Calculated properties

stannite SnHgCu2Se4 (-2% equibiaxial strain in (001)) was studied in PET-OMat-S (machine-learned potential), where its energy relative to the unstrained cell equals 3.389 meV/atom and its mean in-plane stress, positive in tension equals -1.143 GPa. Within r2SCAN, orthorhombic GaIr2MgBa2 (No. 72) is found to have an interband ε2 (0.5 eV) of 48, an interband ε2 (0.75 eV) of 24, an interband ε2 (1 eV) of 21, an interband ε2 (1.25 eV) of 20, an interband ε2 (1.5 eV) of 21 and an interband ε2 (2 eV) of 19. orthorhombic LuYKF7 (No. 38) was studied in PBEsol (remark: doubtful: the cell and its end members may not have kept one structure), where its energy of mixing from KY2F7 and KLu2F7 in the Cmmm structure equals 0.826 meV/atom. triclinic AlCu5Pt4 (No. 2) was studied in r2SCAN, where its elastic constant (C45) equals -0.1 GPa, its elastic constant (C46) equals 19.5 GPa and its elastic constant (C56) equals 20.4 GPa. an In0.375Al0.4375Ga0.1875As0.5625Sb0.4375/indium arsenide heterostructure, (110) orientation, at the in-plane lattice constant of InAs was studied in HSE06+SOC, where its electron barrier from the first layer into the second equals -0.733 eV, its hole barrier from the first layer into the second equals 0.175 eV, its calculated first layer's gap equals 0.858 eV and its calculated second layer's gap equals 0.300 eV. Te-site Sb in zinc-blende MgTe (under the most favorable growth conditions for the defect) was studied in r2SCAN+rVV10 with HSE06 band edges, where its formation energy with Fermi level in mid gap equals 0.87 eV. Neutral interstitial B in monoclinic Pd6Ba2BSb (No. 12) (30-atom supercell) was studied in PBEsol, where its density of states within about 0.4 eV of the Fermi level equals 0.478 states/eV per atom. tetragonal Al4ZnAg3La2 (No. 115) was studied in r2SCAN, where its states at the Fermi level per eV per atom of its element (La 5d) equals 1.07, its states at the Fermi level per eV per atom of its element (La 4f) equals 0.082, its states at the Fermi level per eV per atom of its element (Ag 4d) equals 0.077, its states at the Fermi level per eV per atom of its element (Zn 3d) equals 0.013 and its states at the Fermi level per eV per atom of its element (Al 3p) equals 0.47. monoclinic As2SSe2 (No. 12) (at 0.5 GPa) was studied in rev-vdW-DF2, where its electron effective mass equals 0.13 m_e. MnSbSe3 (Pnma) was studied in r2SCAN+rVV10, where its quadrupole coupling size (Sb) equals 194 MHz and its highest NQR line (Sb) equals 57.8 MHz. monoclinic AlScLu2O6 (No. 12) (uniaxially strained by +3% along [010]) was studied in HSE06, where its calculated band gap equals 5.49 eV. Within r2SCAN and r2SCAN+rVV10, tetragonal ordered Cu3Ta0.5Nb0.5Te4 (No. 115) is found to have a static dielectric constant of 9.5. Within r2SCAN, hexagonal GaZnCr4C2 (No. 194) is found to have a magnetic moment of 0.07 μB/atom. Within r2SCAN, Cu4Ag3Au2 (C2/m) is found to have a mean Bader charge (Cu) of 0.23 e, a mean Bader charge (Ag) of 0.02 e and a mean Bader charge (Au) of -0.50 e. gold(111) in contact with Si-ended cobalt monosilicide (111) was studied in r2SCAN+rVV10, where its work of separation equals 2.73 J/m², its work of adhesion (at most twice the metal's surface energy) equals 2.45 J/m², its contact angle equals 0 degrees and its spacing equals 1.40 Å. orthorhombic Ru6ZrSc5 (No. 71) was studied in BEEF-vdW (remark: doubtful: it includes the strain energy of another functional's geometry), where its formation energy equals -0.60 eV/atom. Within G0W0@r2SCAN, kyanite-type Al2GeO5 (P-1) (start: r²SCAN) is found to have a least direct gap by G0W0 from r2SCAN of 7.55 eV and an excess of the least direct gap over the band gap by G0W0 from r2SCAN of 0.11 eV. triclinic Li2C2N8·2H2O (No. 2) was studied in r2SCAN+rVV10 (remark: without LO-TO splitting), where its highest zone-center phonon equals 3219 cm-1. C28H28Br2N2O12 (P-1) was studied in r2SCAN+SOC, where its valence spin splitting equals 0.00 meV, its valence spin splitting coefficient α equals 0.00 eV Å, its conduction spin splitting equals 0.00 meV and its conduction spin splitting coefficient α equals 0.00 eV Å. cubic InTa6Sb (No. 200) was studied in r2SCAN, where its colour CIELAB (L*) equals 79, its colour CIELAB (a*) equals 0.00, its colour CIELAB (b*) equals 4 and its colour CIELAB (C*) equals 4. Cr on a lattice site in diamond-cubic Ge (under the most favorable growth conditions for the defect) was studied in r2SCAN with HSE06 band edges (remark: further charges may be stable), where its formation energy with Fermi level at valence band top (charge +1) equals 2.79 eV, its formation energy with Fermi level at valence band top (charge 0) equals 1.84 eV, its formation energy with Fermi level at valence band top (charge -1) equals 2.15 eV and its formation energy with Fermi level at valence band top (charge -2) equals 3.00 eV. Within r2SCAN+rVV10, In35.1Zn6.2O58.8 glass (remark: a learned potential made the glass) is found to have a Cahill-Pohl minimum thermal conductivity at 300 K of 0.85 W/(m K), a Cahill-Pohl minimum thermal conductivity at high temperature of 0.94 W/(m K), a longitudinal speed of sound of 4.82 km/s and a transverse speed of sound of 2.36 km/s. Within r2SCAN, Ca5Mg3 (I4/mcm) is found to have a states at the Fermi level of 0.90 per eV per atom. Within r2SCAN, the (101) surface plane of tetragonal PtSrGe3 (No. 107) (outermost layer half a layer of Sr, subsurface Ge) is found to have a mean surface energy of 0.89 J/m² and a mean tensile surface stress averaged over directions of 1.3 N/m. tetragonal MnCs2F5 (No. 123) (+0.5% equibiaxial strain in (001)) was studied in B1WC (remark: not the ground state), where its magnetic moment equals 0.50 μB/atom. Cu vacancy in AgCu2PSe4 (I-42m) was studied in r2SCAN with HSE06 band edges, where its transition level above valence band (0/-1) equals 0.04 eV and its transition level below conduction band (0/-1) equals 1.21 eV. BaAg4Se3 (Cmcm) was studied in r2SCAN+rVV10, where its magnetic moment equals 0.00 μB/atom. Within r2SCAN+rVV10, Cs5Sb2Br12 (C2/m) is found to have a net spin moment (with spin-orbit coupling) of 0.89 μB per formula unit. cubic ordered InSb0.75As0.25 (No. 215) (600 K) was studied in r2SCAN+rVV10, where its median free path (heat carriers) equals 94 nm, its median speed (heat carriers) equals 1.9 km/s and its median lifetime (heat carriers) equals 53 ps. molybdenum(110) in contact with magnesium gallate (001) was studied in r2SCAN+rVV10 (remark: this method failed a lab check: a work of adhesion's change between two substrates), where its work of separation equals 1.36 J/m², its work of adhesion (at most twice the metal's surface energy) equals 1.36 J/m² and its contact angle equals 127 degrees. BiCdO2Cl (P21/m) was studied in r2SCAN+SOC, where its r2SCAN gap with the coupling equals 3.41 eV. the cubic rhodium(100)/orthorhombic silver(III) oxide (010) interface was studied in r2SCAN+rVV10 with HSE06 band edges (remark: this method failed a lab check: a barrier's change between two metals on one substrate), where its electron barrier equals 0.35 eV and its hole barrier equals 1.35 eV.